Crystal	Space group	Method	Largest sphere-integrated Cr moment magnitude [μ_B]
NaCrZr2F11	C2/m	HSE06	3.16